Calculated properties

With VASP (PBEsol, Makov-Payne), we obtain for strained Al38Ga6In4N48:C with ε = −1% an ε(+/−) depth of 0.521 eV, a correlation energy (U) of 0.532 eV and an optical ionization energy E_opt of 0.993 eV.

With VASP (PBEsol, Makov-Payne), we obtain for Ge in Al32Ga16N48 at −1% strain an ε(+/−) depth of -0.189 eV, a correlation energy (U) of 0.472 eV and an optical ionization energy E_opt of 1.50 eV.

Calculations on Al37Ga11N48:Ge with HSE (32% exact exchange) with Kumagai-Oba charge correction yield an ε(+/−) depth of 0.521 eV, a correlation energy (U) of -0.698 eV and an optical ionization energy E_opt of 2.40 eV.

Calculations on O in Al10Ga36In2N48 at +1.5% strain with HSE (32% exact exchange) with Kumagai-Oba charge correction yield an ε(+/−) depth of -0.386 eV and an optical ionization energy E_opt of 0.889 eV.